Simulation summary

HgSeO2F (space group P-1) by r2SCAN meta-GGA => theoretical density 5.31 g cm⁻³, decomposition energy ΔE_d (compound minus competing phases) 3 meV atom⁻¹, cohesive energy (E_coh) 2.87 eV per atom
BiInTe3 (space group C2/m) by r2SCAN+rVV10 => theoretical density 7.07 g cm⁻³, decomposition energy ΔE_d (compound minus competing phases) 33 meV atom⁻¹, cohesive energy (E_coh) 2.85 eV per atom, DOS at the Fermi level 0.15 per eV per atom
Li2B3N3Br2 (space group P321) by rev-vdW-DF2 => theoretical density 2.55 g cm⁻³
SrCuSi (space group P63/mmc) by r2SCAN meta-GGA => theoretical density 4.39 g cm⁻³, cohesive energy (E_coh) 3.84 eV per atom, DOS at the Fermi level 0.63 per eV per atom
KAcNb2O6 (space group P4/mmm) by r2SCAN meta-GGA => theoretical density 6.80 g cm⁻³, decomposition energy ΔE_d (compound minus competing phases) 12 meV atom⁻¹, cohesive energy (E_coh) 6.44 eV per atom, DOS at the Fermi level 0.29 per eV per atom
Zn2Si2O3(PO4)2 (space group P1) by r2SCAN meta-GGA => theoretical density 3.25 g cm⁻³, cohesive energy (E_coh) 5.41 eV per atom
BaMnCoAs2 (space group P4/mmm) by r2SCAN meta-GGA => theoretical density 6.21 g cm⁻³, decomposition energy ΔE_d (compound minus competing phases) 9 meV atom⁻¹, cohesive energy (E_coh) 3.95 eV per atom, DOS at the Fermi level 0.32 per eV per atom
BeThO3 (space group P21/m) by r2SCAN+rVV10 => theoretical density 7.83 g cm⁻³, decomposition energy ΔE_d (compound minus competing phases) 242 meV atom⁻¹, cohesive energy (E_coh) 7.29 eV per atom